Computed values

strontium silver sulfide SrAg2S2 in I4_1/amd, #141, under uniaxial strain of +1.5% in the [100] direction / hybrid DFT (HSE06) / c-axis lattice parameter: 12.76 Å / density ρ: 4.976 g cm⁻³ / mean distance to the closest neighbouring atom: 2.500 Å / shortest center-to-vertex distance in the S coordination polyhedron: 2.379 Å / longest S bond length in the first coordination shell: 2.386 Å / average Poisson strain: -0.277 %